Simulation summary

ordered GaAl2O5 (Pnnm) / HSE06 hybrid DFT / calculated energy gap 5.66 eV
ordered Ag3In0.5Al0.5 (P4/mmm) / r2SCAN meta-GGA / calculated energy gap 0.00 eV